First-principles data

[DFT-PBEsol] InGaSTe in Pmn2_1: mh* (harmonic average over directions) = 0.514 m_0, arithmetic mean of the Voigt and Reuss shear moduli = 19.15 GPa, E_Hill = 46.80 GPa, frequency of the highest optical mode at Γ in the computed cell = 329.7 cm-1, Poisson's ratio (Voigt–Reuss–Hill average) = 0.222, polycrystalline longitudinal elastic wave velocity vl = 3.114 km/s
[DFT (LDA)] Cs2SnCl4Br2 in I4/mmm (remark: doubtful): mh* (harmonic average over directions) = 1.076 m_0
[DFT-PBEsol] SnHgS2 in P3m1 (remark: doubtful: the gap is so narrow that the bands may be inverted): mh* (harmonic average over directions) = 0.457 m_0
[r²SCAN+D3(BJ)] AlPSnS in P3m1: mh* (harmonic average over directions) = 0.420 m_0, arithmetic mean of the Voigt and Reuss shear moduli = 21.32 GPa, E_Hill = 52.97 GPa, c11 = 117.2 GPa, c12 = 29.60 GPa
[r²SCAN+D3(BJ)-ATM] Mg2Hf2GeO8 in C2 (remark: doubtful): mh* (harmonic average over directions) = 2.093 m_0
[rVV10] BaSbSe2F in P2_1/c, atomically thin sheet, 1L (remark: doubtful): mh* (harmonic average over directions) = 0.615 m_0
[DFT-PBEsol] PbCd3Se2S2 in P1, ordering with P1 symmetry, 68% of pairs unlike: mh* (harmonic average over directions) = 0.784 m_0, ΔE relative to the Cm ordered structure (64% unlike pairs) = 6.646 meV atom⁻¹
[DFT-r2SCAN] ScAlTa2O8 in Cmmm: mh* (harmonic average over directions) = 1.953 m_0
[DFT (LDA)] Na3Sr3Sb2Bi in P-62m: mh* (harmonic average over directions) = 0.218 m_0
[DFT-r2SCAN] Ca2LaPO6 in P21/c: mh* (harmonic average over directions) = 2.152 m_0
[HISS] Ca2TiSnO6 in Fm-3m (remark: doubtful): mh* (harmonic average over directions) = 1.052 m_0
[DFT-r2SCAN] scheelite-type YVO4 in I41/a, -1.5% uniaxial strain along [001] (remark: doubtful): mh* (harmonic average over directions) = 2.216 m_0